Computed values

r²SCAN+rVV10 run on Hg₂Ge₂As₃P (space group #5), at 300 K (remark: metallic, and in good metals electrons carry most of the heat; the lattice part leaves out scattering by electrons, so may be too high) finished: lattice contribution to the thermal conductivity parallel to a = 1.2 W/mK, b-direction phonon thermal conductivity kph = 1.3 W/mK, c-axis lattice thermal conductivity = 1.4 W/mK